Computed values

We ran DFT-PBEsol on Heusler AlRu2Ti (space group Fm-3m) and found that its volume of the conventional unit cell is 218.8 Å³ and its number of formula units Z is 4.
When Ag2PNS4 (space group Cm) is calculated with DFT (LDA), the volume of the conventional unit cell is 283.0 Å³ and the number of atoms in the cell is 16.
When ZnPt11Ge24 (space group P2/m) is calculated with DFT (r2SCAN), the volume of the conventional unit cell (36 atoms) is 639.4 Å³ and the volume per atom is 17.76 Å³.
We ran r2SCAN+rVV10 on PbGaO(BO3) (space group Pnma) and found that its volume of the conventional unit cell (Z = 4) is 336.8 Å³.
We ran PET-OMAD-S (machine-learned potential) on InScLiCa (space group F-43m) and found that its volume of the conventional unit cell is 382.2 Å³, its number of atoms in the cell is 16 and its volume per atom is 23.89 Å³.
When Pt2LaCa7 (space group C2) is calculated with DFT (r2SCAN), the volume of the conventional unit cell is 742.6 Å³ and the number of atoms in the cell is 20.
When Co2RuNb (space group P4/mmm) is calculated with hybrid DFT (HSE06), the volume of the conventional unit cell (4 atoms) is 49.89 Å³.
When HgO (space group P4_1) is calculated with r2SCAN+D4, the volume of the conventional unit cell (8 atoms) is 136.4 Å³.
We ran DFT (r2SCAN) on LaRhSi3 (space group Fmm2) and found that its volume of the conventional unit cell (Z = 4) is 360.1 Å³.
When Co4VHf3Si4 (space group Pm) is calculated with DFT (r2SCAN), the volume of the conventional unit cell (Z = 1) is 163.0 Å³.
When PdCoF4 (space group Cmmm) is calculated with SevenNet-l3i5 (machine-learned potential), the volume of the conventional unit cell is 156.9 Å³ and the number of formula units Z is 2.
We ran HISS+SOC on AgLiSr2P2 (space group Pmm2) and found that its volume of the conventional unit cell (Z = 2) is 275.6 Å³.
We ran EAM (force field) on Ti2MoFe (space group P2/m) (remark: doubtful: it relaxed to a cell whose proportions differ from the given one's by over 8%) and found that its volume of the conventional unit cell (4 atoms) is 61.59 Å³ and its volume per atom is 15.40 Å³.
When AlLi2Ti (space group Fm-3m) is calculated with RPBE, the volume of the conventional unit cell (Z = 4) is 247.3 Å³ and the volume per atom is 15.46 Å³.
We ran r2SCAN+rVV10 on cubic BiAuCa and found that its volume of the conventional unit cell is 324.0 Å³ and its number of formula units Z is 4.
We ran r2SCAN0 on α-SrSiO3 and found that its volume of the conventional unit cell (60 atoms) is 883.2 Å³.
When perovskite TiYO3 is calculated with rVV10, the volume of the conventional unit cell (Z = 4) is 236.4 Å³.
When RbNdRu4P4 (space group C2/m) is calculated with DFT (r2SCAN), the volume of the conventional unit cell is 372.6 Å³ and the number of atoms in the cell is 20.
We ran SevenNet-0 (machine-learned potential) on Ga2AlInO6 (space group R3) and found that its volume of the conventional unit cell (hexagonal axes) is 314.8 Å³, its number of formula units Z is 3 and its volume per atom is 10.49 Å³.
When ScFeO2Br2 (space group Pmm2) is calculated with r2SCAN+U+rVV10, the volume of the conventional unit cell (Z = 1) is 114.7 Å³ and the volume per atom is 19.11 Å³.
We ran DFT (r2SCAN) on Ca2AsCl (space group P4/mmm) and found that its volume of the conventional unit cell (4 atoms) is 102.7 Å³ and its volume per atom is 25.68 Å³.
We ran MACE-MPA-0 (machine-learned potential) on Ca2OsKO6 (space group Fm-3m) and found that its volume of the conventional unit cell (Z = 4) is 612.6 Å³ and its volume per atom is 15.31 Å³.
When MoO2 (space group Pa-3) is calculated with DFT (r2SCAN), the volume of the conventional unit cell (12 atoms) is 125.4 Å³.
We ran DFT-PBEsol on B4NAs3 (space group Pmm2) and found that its volume of the conventional unit cell is 91.51 Å³ and its number of formula units Z is 1.
We ran DFT-PBE on NbCu2KSe4 (space group Ama2) and found that its volume of the conventional unit cell (32 atoms) is 868.2 Å³.
We ran DFT (r2SCAN) on SrAu4S3 (space group Pnma) and found that its volume of the conventional unit cell (Z = 4) is 733.4 Å³.
We ran DFT-PBEsol on GaPd2La (space group R-3m) and found that its volume of the conventional unit cell (hexagonal axes, 12 atoms) is 240.6 Å³ and its volume per atom is 20.05 Å³.
We ran DFT (r2SCAN) on AgLi2Cl3 (space group P-3m1) and found that its volume of the conventional unit cell is 110.4 Å³, its number of formula units Z is 1 and its volume per atom is 18.40 Å³.
When MgSc2Ba (space group Fm-3m) is calculated with DFT-PBEsol, the volume of the conventional unit cell (16 atoms) is 447.1 Å³.
We ran DFT (LDA) on AlInZnS4 (space group I-4) and found that its volume of the conventional unit cell (Z = 2) is 297.8 Å³.
When SnTaSSe3 (space group P3m1) is calculated with rVV10, the volume of the conventional unit cell is 142.4 Å³, the number of formula units Z is 1 and the volume per atom is 23.73 Å³.
We ran r2SCANh on ScLiS2 (space group Pmmn) and found that its volume of the conventional unit cell (8 atoms) is 144.1 Å³.